Computed values

At the r2SCAN level, Y3RhIr2ZnIn2 [Amm2] shows a 44 component of the elastic stiffness tensor in Voigt notation of 31.6 GPa, a 55 component of the elastic stiffness tensor in Voigt notation of 52.1 GPa and a 66 component of the elastic stiffness tensor in Voigt notation of 49.1 GPa.

At the r2SCAN level, KRe7O17(PO4)2 [Cm] shows a density of states at the Fermi level with spin-orbit coupling of 0.25 per eV per atom.

According to HSE06, MoZn5 [Cmmm] has a heat of formation of 0.03 eV atom⁻¹.

At the r2SCAN level, Tm2SnS5 [Imm2] shows a V/N of 25.4 Å^3/atom.

According to r²SCAN+rVV10, Rb2SnI2Br4 [I4/m] has an elastic shear modulus of 5.9 GPa, an elastic modulus of 15.5 GPa, a negative ratio of transverse to axial strain of 0.32, a crystal density of 4.41 g/cc, a bulk modulus of 14.6 GPa and a universal elastic anisotropy (AU) of 0.63.

According to r2SCAN, CuSiO3·H2O [R-3] has a valence-band hole effective mass within the ab plane of 10 m_e and a hole effective mass along the c axis of 8.7 m_e.

At the r2SCAN level, NaV3S6 [P-1] shows a crystal density of 3.00 g/cc, a decomposition energy ΔEd (compound minus competing phases) of 16 meV atom⁻¹, a cohesive energy of 4.44 eV atom⁻¹ and a density of states at the Fermi energy of 0.39 per eV per atom.

At the r²SCAN+SOC level, artroeite (PbAl(OH)2F3) shows a SOC-induced valence-band spin splitting of 0.00 meV, a VB spin-splitting coefficient α of 0.00 eV Å, a conduction-band spin splitting of 0.00 meV and a linear spin-splitting coefficient of the conduction band of 0.00 eV Å.

At the r²SCAN+rVV10 level, Gd(C2O4)Cl·3H2O [P21/c] shows an in-plane hole effective mass m*h,∥ of 25 m_e, a m*_DOS,h of 9.4 m_e, an effective density of states in the valence band at room temperature of 7.2e+20 cm^-3, a valence-band separation Ev1 − Ev2 within the VBM spin channel of 0.00 eV and an energy distance to the opposite-spin VBM of 0.01 eV.

At the r²SCAN+U+rVV10 level, Rb2VBr2Cl4 [I4/mmm] shows an electron eff. mass (ab plane) of 2.1 m_e and an electron effective mass along the c axis of 6.7 m_e.

According to r²SCAN+rVV10, Cs2PbBi2 (1 2 0) [Ibam] has a surface energy per unit area of 0.21 J m-2.

According to r2SCAN, K2ZnGe2O6 [C2221] has an electron effective mass along the c axis of 0.41 m_e, a me* along b of 0.43 m_e and an electron effective mass along [100] of 0.45 m_e.

At the r²SCAN+U level, MnV(P2O7)2 [P1] shows an electron effective mass along [100] of 1.3 m_e and an electron effective mass in a direction tilted 7 degrees from the perpendicular to the ab plane of 45 m_e.

At the r²SCAN+rVV10 level, Ba3Sr2Au4Zn2 [P-3m1] shows a ħω_p of 2.76 eV, an rms band velocity at the Fermi level of 3.97 ×10⁵ m/s, a figure of merit ρ0λ of 29.5 ×10⁻¹⁶ Ω m², a smallest principal plasma frequency of 2.17 eV, a largest principal plasma frequency of 3.01 eV and a resistivity–mean free path product along the best axis of 26.6 ×10⁻¹⁶ Ω m².

At the r2SCAN level, Cr2AlB2 [Cmmm] (remark: With all its spins parallel, the crystal lies 4.6 meV per spin above this order in r2SCAN, which is far more than in the model. So its spins don't follow the model, and none of these values can be relied on) shows an average chromium spin moment with its induced spin polarisation included of 0.78 μ_B.

At the r2SCAN level, ScZr2 [C2/m] shows an unscreened Drude ħω_p of 2.67 eV, a minimum unscreened ħω_p over polarizations of 2.14 eV, a lowest volume plasmon energy Ep of 8.91 eV, a negative of the ratio of the real to the imaginary part of the permittivity at 633 nm of 0.07, a solar absorptance αs (opaque) of 39 % and a visible light transmittance of a 10 nm film of 18 %.